| Compound | Space group | System | Method | Remark | Result | measured |
|---|---|---|---|---|---|---|
| PtAg15 | #187 | - | DFT-r2SCAN | - | electronic density of states N(E_F) with SO coupling 0.29 per eV per atom | - |
| AuCu3 | P63/mmc | - | DFT-PBEsol | - | ΔH_f -0.04 eV/atom | AuCu3 (phase not stated): formation enthalpy -6.84 kcal/mol (298.15 K) |
| TiW(110) [bcc (110)]/Ir2Si(010) junction | - | - | r2SCAN+rVV10 | - | W_sep 6.01 J m⁻²; shortest nearest-neighbour distance across the interface 2.47 Å; interfacial contact potential -0.508 eV | - |
| La3HfBi5 | #193 | dilute Si solute | r2SCAN+rVV10 | it replaces Bi; with a chemical potential of -0.48 eV for the replaced atom | E_sol relative to the pure solute element 0.26 eV | - |
| Ni3In2Ag | P6/mmm | - | DFT-HSE06 | - | calculated band gap E_g 0.00 eV | - |
| MgGa2H2F6 | #164 | - | r2SCAN+rVV10 | - | shortest Ga–H distance 1.52 Å; shortest Ga–F distance 1.81 Å; shortest Mg–F distance 1.97 Å | - |
| Sr3Sn4Bi | #140 | - | DFT-r2SCAN | - | spectral extent of optical hyperbolicity 0.00 eV; mean interband ε″ (800–2500 nm) 23 | - |
| rutile VO2 | - | under uniaxial strain of +2% in the [110] direction, other dimensions fixed | DFT (LDA) | - | DOS within ~0.2 eV of E_F 0.640 states/eV per atom; spin polarization near the Fermi level 62.05 %; largest atomic spin magnetic moment 0.777 Bohr magnetons | - |
| (101)-oriented NdFe2Si2 surface | #139 | top layer a half layer of Nd, then Fe | DFT-r2SCAN | - | isotropic part of the surface stress tensor (positive for tension) 0.2 N/m | - |
| Li8SnO6 | R-3 | at 300 K | DFT-r2SCAN | - | cubic anharmonic force as a percentage of the harmonic force at classical thermal displacements 18; Γ_4ph as a percentage of Γ_total for heat-carrying phonons 10; coherence contribution to lattice thermal conductivity in percent 16 | - |
| Hf2Si | #194 | - | DFT-r2SCAN | - | Hf 5d electron count per atom (filled states) 3.2; mean energy of the filled hafnium 5d states measured from the Fermi level -2.21 eV; Si 3p electron count per atom (filled states) 2.9; mean energy of the filled silicon 3p states measured from the Fermi level -3.47 eV | - |
| Ba2InPaO6 | #225 | - | r2SCAN shifted to the HSE06 gap | - | threshold energy for direct absorption of 10 per micrometer 6.35 eV; optical absorption coefficient for vertical transitions at a wavelength of 589 nm 0.00 per μm; η_max of an ideal 0.5 μm thick solar cell (direct transitions only) 0.0 % | - |